Crystal	Symmetry	Method	Result
NiScYbSi2	C2/m	DFT-r2SCAN	enthalpy of formation -0.79 eV atom⁻¹
TaCdAgS4	I222	r²SCAN+rVV10	mean atomic volume 24.9 Å³ per atom